DFT results

titanium nickel phosphide (TiNi₅P) (No. 123) by r²SCAN → absorptive part ε2 of the interband dielectric function averaged from 800 to 2500 nm 37
Co₂PdPt₃ intermetallic (No. 123) by r²SCAN → absorptive part ε2 of the interband dielectric function averaged from 800 to 2500 nm 54
Ir (P63/mmc) by r²SCAN → absorptive part ε2 of the interband dielectric function averaged from 800 to 2500 nm 58
Sc₄RuCu₃ intermetallic (No. 123) by r²SCAN → absorptive part ε2 of the interband dielectric function averaged from 800 to 2500 nm 18
Ba3Pd2Ge4 (C2/m) by r²SCAN → absorptive part ε2 of the interband dielectric function averaged from 800 to 2500 nm 17